Computed values

At the LDA level, PbSeS (space group Ima2) shows a unit-cell volume of 286.7 Å³ and a number of formula units Z of 4. According to PET-MAD-S 1.6 (machine-learned potential), ScPdGaAl4 (space group P4/mmm) has a unit-cell volume (7 atoms) of 119.1 Å³ and a volume per atom of 17.01 Å³. At the GGA-PBEsol level, Rb2CuSbCl6 (space group P-3m1) shows a unit-cell volume of 270.2 Å³ and a number of atoms in the cell of 10. At the r2SCAN+rVV10 level, CsCl-type thallium iodide shows a cell volume V (Z = 1) of 73.34 Å³ and a volume per atom of 36.67 Å³. At the SG4 level, Zr2TaVGe2 (space group Immm) shows a volume of the conventional unit cell (Z = 2) of 207.4 Å³. According to LDA, GeSi5 (space group P3m1) has a unit cell volume of 121.4 Å³, a number of formula units Z of 1 and a volume per atom of 20.24 Å³. At the r²SCAN level, ZrRuN2 (space group P-3m1) shows a unit-cell volume of 44.85 Å³, a number of atoms in the cell of 4 and a volume per atom of 11.21 Å³. According to WC, hexagonal lanthanum oxide (space group P-3m1) has a cell volume of 80.47 Å³ and a number of atoms in the cell of 5. According to GGA-PBEsol, C15 CsBi2 has a volume of the conventional unit cell (Z = 8) of 895.4 Å³. According to PET-OMat-S (machine-learned potential), CaTi2Ga4 (space group I4/mmm) has a cell volume V (Z = 2) of 251.8 Å³. At the MACE-MPA-0 (machine-learned potential) level, quartz-type germanium dioxide shows a volume of the conventional unit cell (Z = 3) of 129.3 Å³ and a volume per atom of 14.37 Å³. At the r²SCAN level, In5N2As2Sb (space group Cm) shows a volume of the conventional unit cell of 467.3 Å³ and a number of formula units Z of 2.